formula, space group, functional, remark, result
PtPdSi2, Pmn21, PET-MAD-S 1.6 (machine-learned potential), -, unit cell volume (8 atoms) 119.3 Å³; volume per atom 14.91 Å³
CaHfIr, P4/nmm, PBEsol, -, conventional cell volume 142.9 Å³; number of atoms in the cell 6
LaCuAl4Ge2, R-3m, r2SCAN, -, conventional cell volume (hexagonal axes) 475.2 Å³; number of atoms in the cell 24
KClF2, P63/mmc, PBEsol, -, unit-cell volume 182.7 Å³; number of atoms in the cell 8; volume per atom 22.84 Å³
RhNi4, R-3m, PET-OMat-S (machine-learned potential), -, volume of the unit cell (hexagonal axes) 174.4 Å³; number of atoms in the cell 15
NaTmO2, C2/c, r2SCAN, -, conventional cell volume (Z = 8) 412.5 Å³
Cu3Ga9O16, P-1, r²SCAN+U+rVV10, -, cell volume 295.7 Å³; number of formula units Z 1
VH4O2Cl2, C2/m, r2SCAN, not the ground state, cell volume V (Z = 2) 228.0 Å³
MnGeO4, P42/m, r2SCAN, -, unit cell volume 270.5 Å³; number of atoms in the cell 24
Ga6AsP5, R3, PET-OMAD-S (machine-learned potential), -, "unit cell volume (hexagonal axes, 36 atoms) 737.9 Å³"
Hf2TiC2, C2/m, r2SCAN, -, unit cell volume (Z = 4) 280.8 Å³; volume per atom 14.04 Å³
La2Si3, Imm2, HSE06, -, cell volume V (10 atoms) 248.7 Å³
CaRuNiGa2, I-4m2, r²SCAN+rVV10, -, cell volume 172.5 Å³; number of atoms in the cell 10
Co3NiCu6, C2, PBEsol, -, cell volume 218.5 Å³; number of formula units Z 2; volume per atom 10.93 Å³
LaAu2ZnAl, I-4m2, r2SCAN, -, volume of the unit cell 209.9 Å³; number of atoms in the cell 10
V3MoO6, R3, r²SCAN+U+rVV10, -, "unit cell volume (hexagonal axes, 30 atoms) 315.6 Å³"
Ni3In, P63/mmc, r2SCAN, -, unit cell volume (8 atoms) 101.3 Å³
HfGeTi2O8, Pmm2, PBE+D3(BJ), -, cell volume V (12 atoms) 135.7 Å³
KLiMn2F6, R3, r²SCAN+U, -, cell volume (hexagonal axes) 398.1 Å³; number of formula units Z 3
ordered Ca2IrRhAl0.5Ga0.5, C2, MACE-MPA-0 (machine-learned potential), -, unit cell volume (20 atoms) 415.8 Å³
B20 CrSi, -, PET-OMat-S (machine-learned potential), -, unit cell volume (8 atoms) 96.60 Å³
tausonite (SrTiO3), -, MACE-MPA-0 (machine-learned potential), -, unit cell volume (5 atoms) 61.32 Å³; volume per atom 12.26 Å³
C40 CrSi2, P6222, r2SCAN, -, cell volume 104.2 Å³; number of formula units Z 3; volume per atom 11.58 Å³
Nb3ZrTi2N6, P4/mmm, r2SCAN, -, unit cell volume (Z = 1) 127.2 Å³